{"formula": "NiGa5 with Pt on 1 of 4 Ni sites and Al on 10 of 20 Ga sites", "xc": "r2SCAN meta-GGA", "(V_compound − V_elements)/V_elements [%]": -4.55, "enthalpy of formation from the elements [eV/atom]": -0.2699, "energy relative to competing phases [eV/atom]": 0.0568}